At the r²SCAN level, cubic Na₂WO₄ shows a cohesive energy with spin-orbit coupling of 5.35 eV/atom.
According to r²SCAN, La₆PtN₄ [Cmcm] has a cohesive energy with spin-orbit coupling of 5.64 eV/atom.
According to r²SCAN, K₂W(O₂)₄ [R3̄c] has a cohesive energy with spin-orbit coupling of 4.15 eV/atom.
At the r²SCAN+rVV10 level, C8H6O4S2W [P-1] shows a cohesive energy with spin-orbit coupling of 5.17 eV/atom.
At the r²SCAN level, ZnTa2N4 [Fd-3m] shows a cohesive energy with spin-orbit coupling of 6.08 eV/atom.
At the r²SCAN level, CaHfZn [P4/nmm] shows a cohesive energy with spin-orbit coupling of 3.31 eV/atom.